DFT results

When Ca3 Si3 Zn2 (Cmcm) is calculated with r2SCAN, the field gradient Vzz (Zn) is 8.15 ×10²¹ V/m², the field gradient's asymmetry (Zn) is 0.07, the quadrupole coupling size (Zn) is 24.0 MHz and the highest NQR line (Zn) is 7.20 MHz.